Within r2SCAN+rVV10, technetium tetraiodide in P2/c is found to have an electron effective mass for density of states calculations of 2.6 mₑ, a Nc at 300 K of 1e+20 per cm³, a CB1–CB2 separation within the CBM spin channel of 0.07 eV, a hole eff. mass of 3.0 mₑ, a hole DOS mass mdh of 4.4 mₑ and an effective DOS Nv (T = 300 K) of 2.3e+20 per cm³.

Within r2SCAN+rVV10, Cs3K2InCl6 in C2/m is found to have an electron effective mass for density of states calculations of 1.1 mₑ, a Nc at 300 K of 3e+19 per cm³, a spacing of the two lowest CBs of 0.69 eV, a hole eff. mass of 3.8 mₑ, a hole DOS mass mdh of 4.5 mₑ and an effective DOS Nv (T = 300 K) of 2.4e+20 per cm³.

Na4PtSc3O8 in C2/m was studied in r²SCAN, where its electron effective mass for density of states calculations equals 5.6 mₑ, its Nc at 300 K equals 3.3e+20 per cm³, its CB1–CB2 separation within the CBM spin channel equals 0.60 eV, its hole eff. mass equals 8.9 mₑ, its hole DOS mass mdh equals 9.8 mₑ and its effective DOS Nv (T = 300 K) equals 7.7e+20 per cm³.

K2Ce2MnSe6 in C2/m was studied in r2SCAN+rVV10, where its electron effective mass for density of states calculations equals 18 mₑ, its Nc at 300 K equals 2e+21 per cm³, its CB1–CB2 separation within the CBM spin channel equals 0.00 eV, its exchange splitting between the conduction band minima of the two spin channels equals 0.11 eV, its hole eff. mass equals 12 mₑ and its hole DOS mass mdh equals 9.8 mₑ.

Within r2SCAN+U+rVV10, Tl2Fe(CO3)2 in C2/m is found to have an electron effective mass for density of states calculations of 3.5 mₑ, a Nc at 300 K of 1.6e+20 per cm³, a CB1–CB2 separation within the CBM spin channel of 0.16 eV, a hole eff. mass of 4.7 mₑ, a hole DOS mass mdh of 4.3 mₑ and an effective DOS Nv (T = 300 K) of 2.3e+20 per cm³.

Tl3La2AcS6 in C2/m was studied in r2SCAN+rVV10, where its electron effective mass for density of states calculations equals 4.9 mₑ, its Nc at 300 K equals 2.7e+20 per cm³, its spacing of the two lowest CBs equals 0.00 eV, its hole eff. mass equals 0.45 mₑ, its hole DOS mass mdh equals 0.45 mₑ and its effective DOS Nv (T = 300 K) equals 7.6e+18 per cm³.

Within r2SCAN+rVV10, Ba6Si2HBr3 in C2/m is found to have an electron effective mass for density of states calculations of 1.1 mₑ, a Nc at 300 K of 2.9e+19 per cm³, a spacing of the two lowest CBs of 0.37 eV, a hole eff. mass of 1.3 mₑ, a hole DOS mass mdh of 2.4 mₑ and an effective DOS Nv (T = 300 K) of 9.1e+19 per cm³.

Within r2SCAN+rVV10, CsP5 in Pmc21 is found to have an electron effective mass for density of states calculations of 1.3 mₑ, a Nc at 300 K of 3.6e+19 per cm³, a spacing of the two lowest CBs of 0.46 eV, a hole eff. mass of 3.8 mₑ, a hole DOS mass mdh of 11 mₑ and an effective DOS Nv (T = 300 K) of 8.7e+20 per cm³.

Within r²SCAN, MgZnIn2F6 in Fm-3m is found to have an electron effective mass for density of states calculations of 1.1 mₑ, a Nc at 300 K of 2.8e+19 per cm³, a spacing of the two lowest CBs of 1.31 eV, a hole eff. mass of 1.6 mₑ, a hole DOS mass mdh of 3.6 mₑ and an effective DOS Nv (T = 300 K) of 1.7e+20 per cm³.

Within r²SCAN, ordered Hf0.5Ti0.5O2 in Cmmm is found to have an electron effective mass for density of states calculations of 1.4 mₑ, a Nc at 300 K of 3.9e+19 per cm³, a spacing of the two lowest CBs of 0.35 eV, a hole eff. mass of 2.0 mₑ, a hole DOS mass mdh of 2.0 mₑ and an effective DOS Nv (T = 300 K) of 7.2e+19 per cm³.

RbLi2VS4 in Ama2 was studied in r2SCAN+rVV10, where its electron effective mass for density of states calculations equals 4.1 mₑ, its Nc at 300 K equals 2.1e+20 per cm³, its spacing of the two lowest CBs equals 0.00 eV, its hole eff. mass equals 1.5 mₑ, its hole DOS mass mdh equals 1.4 mₑ and its effective DOS Nv (T = 300 K) equals 4.3e+19 per cm³.

Within r²SCAN, SrAg2Se2 in I4/mmm is found to have an electron effective mass for density of states calculations of 0.15 mₑ, a Nc at 300 K of 1.4e+18 per cm³, a spacing of the two lowest CBs of 1.23 eV, a hole eff. mass of 1.0 mₑ, a hole DOS mass mdh of 3.3 mₑ and an effective DOS Nv (T = 300 K) of 1.5e+20 per cm³.

Within r²SCAN, PbCdZnO4 in Imma is found to have an electron effective mass for density of states calculations of 0.18 mₑ, a Nc at 300 K of 2e+18 per cm³, a spacing of the two lowest CBs of 2.24 eV, a hole eff. mass of 2.3 mₑ, a hole DOS mass mdh of 3.7 mₑ and an effective DOS Nv (T = 300 K) of 1.8e+20 per cm³.

TlPdGaF6 in P312 was studied in r²SCAN, where its electron effective mass for density of states calculations equals 21 mₑ, its Nc at 300 K equals 2.4e+21 per cm³, its CB1–CB2 separation within the CBM spin channel equals 0.00 eV, its hole eff. mass equals 7.9 mₑ, its hole DOS mass mdh equals 8.6 mₑ and its effective DOS Nv (T = 300 K) equals 6.3e+20 per cm³.

Within r2SCAN+rVV10, Cs2YbBr4 in I4/mmm is found to have an electron effective mass for density of states calculations of 0.36 mₑ, a Nc at 300 K of 5.5e+18 per cm³, a spacing of the two lowest CBs of 0.32 eV, a hole DOS mass mdh of 36 mₑ, an effective DOS Nv (T = 300 K) of 5.4e+21 per cm³ and an energy separation between the two highest valence bands of 0.00 eV.

Sr3Al3N5 in P-1 was studied in r²SCAN, where its electron effective mass for density of states calculations equals 0.35 mₑ, its Nc at 300 K equals 5.1e+18 per cm³, its spacing of the two lowest CBs equals 0.91 eV, its hole eff. mass equals 2.8 mₑ, its hole DOS mass mdh equals 5.1 mₑ and its effective DOS Nv (T = 300 K) equals 2.9e+20 per cm³.

Within r2SCAN+rVV10, BaY2S4 in Cmcm is found to have an electron effective mass for density of states calculations of 0.57 mₑ, a Nc at 300 K of 1.1e+19 per cm³, a spacing of the two lowest CBs of 0.20 eV, a hole eff. mass of 1.5 mₑ, a hole DOS mass mdh of 1.6 mₑ and an effective DOS Nv (T = 300 K) of 5.2e+19 per cm³.

BiCuW2O8 in P-1 was studied in r²SCAN, where its electron effective mass for density of states calculations equals 3.5 mₑ, its Nc at 300 K equals 1.6e+20 per cm³, its spacing of the two lowest CBs equals 0.33 eV, its hole eff. mass equals 4.7 mₑ, its hole DOS mass mdh equals 6.2 mₑ and its effective DOS Nv (T = 300 K) equals 3.8e+20 per cm³.

Within r²SCAN, K2TbTmO4 in P2/m is found to have an electron effective mass for density of states calculations of 0.83 mₑ, a Nc at 300 K of 1.9e+19 per cm³ and a spacing of the two lowest CBs of 0.08 eV.

Within r²SCAN, ordered K1.5Na0.5SO3 in P-3m1 is found to have an electron effective mass for density of states calculations of 2.8 mₑ, a Nc at 300 K of 1.2e+20 per cm³, a spacing of the two lowest CBs of 0.60 eV, a hole eff. mass of 12 mₑ, a hole DOS mass mdh of 9.8 mₑ and an effective DOS Nv (T = 300 K) of 7.7e+20 per cm³.

Within r2SCAN+rVV10, C20H20Br4O8 in P-1 is found to have an electron effective mass for density of states calculations of 4.9 mₑ, a Nc at 300 K of 2.8e+20 per cm³, a spacing of the two lowest CBs of 2.33 eV, a hole eff. mass of 3.4 mₑ, a hole DOS mass mdh of 4.6 mₑ and an effective DOS Nv (T = 300 K) of 2.5e+20 per cm³.

gadolinium niobate in P2/c was studied in r²SCAN, where its electron effective mass for density of states calculations equals 3.6 mₑ, its Nc at 300 K equals 1.7e+20 per cm³, its CB1–CB2 separation within the CBM spin channel equals 0.11 eV, its hole eff. mass equals 2.2 mₑ, its hole DOS mass mdh equals 2.2 mₑ and its effective DOS Nv (T = 300 K) equals 8.1e+19 per cm³.

CrVSe4 in P-6m2 was studied in r2SCAN+rVV10, where its electron effective mass for density of states calculations equals 3.4 mₑ, its Nc at 300 K equals 1.5e+20 per cm³, its CB1–CB2 separation within the CBM spin channel equals 0.00 eV, its exchange splitting between the conduction band minima of the two spin channels equals 0.01 eV, its hole eff. mass equals 1.6 mₑ and its hole DOS mass mdh equals 1.1 mₑ.

ScInS2 in P63/mmc was studied in r²SCAN, where its electron effective mass for density of states calculations equals 0.85 mₑ, its Nc at 300 K equals 2e+19 per cm³, its spacing of the two lowest CBs equals 0.37 eV, its hole eff. mass equals 0.32 mₑ, its hole DOS mass mdh equals 0.41 mₑ and its effective DOS Nv (T = 300 K) equals 6.5e+18 per cm³.

Within r2SCAN+U, lithium titanium pyrophosphate in P21 is found to have an electron effective mass for density of states calculations of 10 mₑ, a Nc at 300 K of 8.5e+20 per cm³, a CB1–CB2 separation within the CBM spin channel of 0.00 eV, an exchange splitting between the conduction band minima of the two spin channels of 0.65 eV, a hole eff. mass of 24 mₑ and a hole DOS mass mdh of 12 mₑ.

Within r2SCAN+rVV10, Ag2HgGeSe2S2 in C2 is found to have an electron effective mass for density of states calculations of 0.13 mₑ, a Nc at 300 K of 1.2e+18 per cm³, a spacing of the two lowest CBs of 1.93 eV, a hole eff. mass of 1.1 mₑ, a hole DOS mass mdh of 1.9 mₑ and an effective DOS Nv (T = 300 K) of 6.4e+19 per cm³.

Within r2SCAN+rVV10, ordered LiIn0.5Al0.5Te2 in I-4 is found to have an electron effective mass for density of states calculations of 0.53 mₑ, a Nc at 300 K of 9.7e+18 per cm³, a spacing of the two lowest CBs of 0.69 eV, a hole eff. mass of 0.81 mₑ, a hole DOS mass mdh of 1.1 mₑ and an effective DOS Nv (T = 300 K) of 2.7e+19 per cm³.

NaMnF4 in P21/c was studied in r2SCAN+U, where its electron effective mass for density of states calculations equals 13 mₑ, its Nc at 300 K equals 1.2e+21 per cm³, its CB1–CB2 separation within the CBM spin channel equals 0.00 eV, its exchange splitting between the conduction band minima of the two spin channels equals 1.75 eV, its hole eff. mass equals 3.8 mₑ and its hole DOS mass mdh equals 3.2 mₑ.

Y4Sc2C3S3 in C2/c was studied in r²SCAN, where its electron effective mass for density of states calculations equals 0.88 mₑ, its Nc at 300 K equals 2.1e+19 per cm³, its spacing of the two lowest CBs equals 0.45 eV, its hole eff. mass equals 0.52 mₑ, its hole DOS mass mdh equals 0.76 mₑ and its effective DOS Nv (T = 300 K) equals 1.7e+19 per cm³.

NaAlSeS in I212121 was studied in r²SCAN, where its electron effective mass for density of states calculations equals 0.28 mₑ, its Nc at 300 K equals 3.7e+18 per cm³, its spacing of the two lowest CBs equals 0.46 eV, its hole eff. mass equals 1.7 mₑ, its hole DOS mass mdh equals 3.4 mₑ and its effective DOS Nv (T = 300 K) equals 1.6e+20 per cm³.

Within r2SCAN+rVV10, Cs2CaMgBi2 in P-4m2 is found to have an electron effective mass for density of states calculations of 0.15 mₑ, a Nc at 300 K of 1.5e+18 per cm³, a spacing of the two lowest CBs of 0.72 eV, a hole eff. mass of 1.2 mₑ, a hole DOS mass mdh of 2.4 mₑ and an effective DOS Nv (T = 300 K) of 9.4e+19 per cm³.

Within r2SCAN+rVV10, Y2GeCl2 in P-3m1 is found to have an electron effective mass for density of states calculations of 1.1 mₑ, a Nc at 300 K of 2.8e+19 per cm³, a spacing of the two lowest CBs of 2.31 eV, a hole eff. mass of 1.0 mₑ, a hole DOS mass mdh of 2.4 mₑ and an effective DOS Nv (T = 300 K) of 9.6e+19 per cm³.